Computed values

ordered OsAsTe₀.₅Se₀.₅(100) slab [P2₁] by r²SCAN+rVV10 => E_vac − E_VBM 5.08 eV
Tl₂Cu₂ZrTe₄(001) slab [C2/m] by r2SCAN meta-GGA => E_vac − E_VBM 3.52 eV
Al₄B₆O₁₅(101̄0) slab [R3], outermost layer 2 O, subsurface B₃O₃ (out of B₄O₄), Al, B, O, 2 O (out of BO₂) and O, from the bulk band edges by r2SCAN meta-GGA => E_vac − E_VBM 7.95 eV
Mo₂AsTe₄(0001) slab [R3̄m] by r²SCAN+rVV10 => E_vac − E_VBM 4.63 eV
Rb2PdBr4Cl2 [I4/mmm], (101) surface, 11.8 Å film by sX-LDA => E_vac − E_VBM 6.96 eV
powellite (calcium molybdate), (001)-oriented surface, t_film = 11.3 Å by DFT (PBEsol) => E_vac − E_VBM 7.40 eV
TiGeO₃(0001) slab [R3̄] by r2SCAN meta-GGA => E_vac − E_VBM 5.70 eV
Na₂UI₆ [R3̄], sheet, 1-layer-thick film by r²SCAN+D3(BJ) => E_vac − E_VBM 6.22 eV